{"compound": "MgBi2HfO6", "space_group": "R3", "system": "+1.5% shear strain between [11-20] and [0001]", "method": "DFT-PBEsol", "minimum optical phonon frequency ω_min at the Γ point (imaginary modes negative) [cm^-1]": 73.64}
{"compound": "P63/mmc Cr2AlC(0001) on F-43m ZnS(111)A", "method": "r²SCAN+rVV10", "remark": "this method failed a lab check: work of separation", "separation work [J/m^2]": 1.91}